Simulation summary

| Compound | Symmetry | Method | Percentage of the positive CTE contribution offset by negative-Grüneisen modes at 300 K (r2SCAN) [%] | Fully quasi-harmonic mean linear thermal expansivity at T = 300 K computed with r2SCAN [ppm/K] | Absolute deviation of the average CLTE at 300 K from 21 × 10⁻⁶/K, calculated with r²SCAN [ppm/K] |
|---|---|---|---|---|---|
| Sc5Si2Te2 | Cmce | r2SCAN | 0.00 | 13.7 | 8.2 |
| Zr3Ni6Al2 | Im-3m | r2SCAN | 0.00 | 11.1 | 10.5 |